fcc calcium metal [No. 225]
functional: r²SCAN
cell volume V (4 atoms): 172.6 Å³